First-principles data

| Formula | Space group | Case | Theory | Remark | Result |
|---|---|---|---|---|---|
| WO3 | P21/c | N on O's site, site 4e at 0.04 0.54 0.28 | HSE06 | - | transition level above valence band (+3/+2) 1.72 eV; transition level below conduction band (+3/+2) 1.35 eV |
| lanthanum magnesium nickel oxide (La2MgNiO6) | C2/m, monoclinic | - | r2SCAN+U | - | distance to the next valence band 0.01 eV |
| scandium vanadium oxide (ScV3O9) | C2/c, monoclinic | (100) facet, terminated by a half layer of Sc, with O beneath | r2SCAN | - | surface energy 0.75 J/m2 |
| intermetallic TiPt2Zn2Ga | Pmc21, orthorhombic | - | r2SCAN | - | field gradient Vzz (Ti) 1.82 ×10²¹ V/m²; field gradient's asymmetry (Ti) 0.30; quadrupole coupling size (Ti) 10.9 MHz; highest NQR line (Ti) 2.31 MHz; field gradient Vzz (Ga) 7.25 ×10²¹ V/m²; field gradient's asymmetry (Ga) 0.01 |
| Co3Te4 | Fd-3m | - | r2SCAN | - | formation energy -0.09 eV/atom |
| YZn2P2 | P-3m1 | - | r2SCAN | - | nearest neighbours (Zn–P) 2.42 Å; nearest neighbours (Y–P) 2.90 Å |
| Ti3NbIr2 | P4mm | - | r2SCAN, from the optical spectrum | - | plasma energy of the free electrons 3.31 eV |
| Ta5Nb5Mn2 | Pmm2 | Pmm2 order with 41% unlike pairs | optB88-vdW | doubtful: it includes the strain energy of another functional's geometry | energy relative to the Pmmm order -2.917 meV/atom |
| LaSnSbO6 | P312 | at 300 K | r2SCAN | - | lattice thermal conductivity 8.4 W/(m K); isotopically pure lattice thermal conductivity 8.4 W/(m K); lattice thermal conductivity in 100 nm grains 5.7 W/(m K); lattice thermal diffusivity 3.8 mm²/s; isochoric heat capacity 2.21 MJ/(m³ K); heat capacity weighted anharmonic linewidth percent of frequency 1.0 |
| yttrium antimonide on top of Ga2AsSb(001) | - | - | r2SCAN | - | interface energy 0.68 J/m² |
| zinc-blende CdTe | F-43m | Ag on Cd's site next to a vacancy of Cd | HSE06 | Ag_Cd–v_Cd(-3) is lower with its parts further apart; Ag_Cd–v_Cd can rearrange into a lower defect | binding energy (positive if they attract) (Fermi level at the conduction band's bottom) -0.64 eV |
| SrInAsO | P63mc, hexagonal | for T = 300 K | r2SCAN | - | median free path (heat carriers) 26 nm; median speed (heat carriers) 2.1 km/s; median lifetime (heat carriers) 12 ps |